First-principles data

1. ordered In₀.₂₅Al₀.₇₅Sb (space group No. 215): strained cells' levels (r2SCAN, without spin-orbit coupling) electron DP constant 0.8 eV
2. InBiTe (space group No. 62), temperature: 600, bands: hse06, carriers: electrons, doping: 19: strained cells' levels (r2SCAN, without spin-orbit coupling) electron DP constant 2.1 eV
3. Ga2Te5 (space group I4/m), temperature: 600, bands: hse06, carriers: electrons, doping: 19: strained cells' levels (r2SCAN, without spin-orbit coupling) electron DP constant 1.1 eV